Computed values

r²SCAN predicts that Ag₅BiS₆ (space group C2/m) has a daylight transmittance of a 10 nm film of 57 %, a spectral width of the indefinite-permittivity range of 0.92 eV and an average interband ε₂ between 800 and 2500 nm of 24.
r²SCAN predicts that VMn₃Co₈Si₄ (space group Pm-3m) has a mass per unit volume of 7.54 g cm⁻³, an E_hull (compound itself excluded from the hull) of -3 meV atom⁻¹, a cohesive energy E_c of 4.93 eV atom⁻¹ and an electronic density of states at the Fermi level N(E_F) of 0.25 per eV per atom.
rSCAN gives Ti2Si (space group P63/mmc) (remark: doubtful: it includes the strain energy of another functional's geometry) a relative energy vs. the P-62m polymorph of 72.73 meV atom⁻¹.
r²SCAN+rVV10 gives Mg₃W₂Mo₂N₈H₂ (space group P-3m1) a mass per unit volume of 7.98 g cm⁻³, an E_hull (compound itself excluded from the hull) of 2 meV atom⁻¹ and a cohesive energy E_c of 5.51 eV atom⁻¹.
r²SCAN predicts that alpha-Sn (space group Fd-3m) has a mass per unit volume of 5.57 g cm⁻³, an E_hull (compound itself excluded from the hull) of 0 meV atom⁻¹, a cohesive energy E_c of 3.26 eV atom⁻¹ and an electronic density of states at the Fermi level N(E_F) of 0.01 per eV per atom. Measurements on it find a density of 5810 kg/m³, or 5.81 g/cm³ (alpha) and a cohesive energy of 3.12 eV per atom (α).
r²SCAN+rVV10 predicts that NaAg₂ScBr₆ (space group R3) has a computed VBM–CBM gap of 2.5 eV.
r²SCAN+rVV10 predicts that a F-43m ZnTe(110)/P4mm PbTiO₃(100) stack has a W_sep of 0.44 J m⁻², a shortest distance across the interface of 2.00 Å and an interface dipole potential of 0.58 eV.
PBEsol predicts that NaSr₂InI₂Br₄ (space group P1) (at 2 gigapascals) has a static dielectric constant of 10.
r²SCAN+rVV10 gives a (1-10)-oriented surface of La(H₂PO₂)₃·H₂O (space group P-1) (top layer H, then H₂O, PO, 2 H, O, PO, H, LaP and 2 O, from the bulk band edges) a conduction band minimum below the vacuum level of 1.4 eV.
r²SCAN shifted to the HSE06 gap gives LiThBiS (space group P4/nmm) a n_o(589 nm) of 4.70 and a refractive index for 589 nm light polarised parallel to the c-axis of 4.48.
r²SCAN predicts that Mg₃Ni₂₀B₆ (space group Fm-3m) has a lightness in the CIE L*a*b* color space of 80, an a* of 0.00, a b* of 11 and a CIE 1976 a,b chroma of 11.
r²SCAN+U gives the (010) surface of Fe11O12 (space group P-1) (ending in 0.5 Fe (out of Fe4O3) over Fe3O4, Fe4O3 and O, from the bulk band edges) a surface ionisation energy of 4.2 eV.
r²SCAN predicts that RhPtAl₂ (space group P4/mmm) has a product of resistivity and electron mean free path along the least favourable axis of 24.2 ×10⁻¹⁶ Ω m².
mBEEF gives K₃In₂I₅ (space group I4/mmm) a m_e* of 0.39 m_e.
r²SCAN+rVV10 gives La6Sb2AsTe3 (space group C2/m) an elastic tensor component C11 of 139 GPa, an elastic tensor component C12 of 18.6 GPa, an elastic tensor component C13 of 23.4 GPa, an elastic tensor component C22 of 104 GPa, an elastic tensor component C23 of 60.9 GPa and an elastic tensor component C33 of 96.8 GPa.
r²SCAN gives PdAu₆Zn₂ (space group C2/m) a computed SOC-corrected band gap of 0.00 eV.
r²SCAN predicts that MnRuRhSb (space group F-43m) has a spectral position of the reflectivity minimum of 410 nm and a R_min at the reflectivity dip of 43 %.
r²SCAN gives Ni₂Cu₂Al₃ (space group I4mm) ((001) biaxial strain, ε = +2.4%) a strain perpendicular to the (001) plane of -3.069 %.
r²SCAN gives Li₃ScRh₂O₆ (space group C2/m) a bulk modulus K of 125 GPa.
AM05 gives FeCoPt (space group P6₃/mmc) (at 6 gigapascals) a magnetic moment of 1.6 μB/atom.
r²SCAN predicts that sodalite-type Na₄Al₃Si₃O₁₂(BH₄) has a shear modulus μ of 31.2 GPa, a modulus of elasticity in tension of 79.0 GPa, a Poisson coefficient of 0.27, a mass per unit volume of 2.22 g cm⁻³, a bulk modulus of 56.1 GPa and a universal anisotropy index A^U of 0.21.
r²SCAN+rVV10 predicts that BiS₂ (space group C2/m) has an average partial charge on bismuth by Bader partitioning of 1.35 e and an average partial charge on sulfur by Bader partitioning of -0.67 e.
r²SCAN predicts that TiGe (space group Immm) has a lowest optical phonon frequency at Γ (imaginary shown as negative) of -80.60 cm^-1.
r²SCAN gives Ac2CdZrO6 (space group P21/c) an energy above the convex hull of 0.0 meV atom⁻¹, a cohesive energy E_c of 6.32 eV atom⁻¹, a mass per unit volume of 8.27 g cm⁻³ and a ΔE_f with SOC of -3.235 eV atom⁻¹.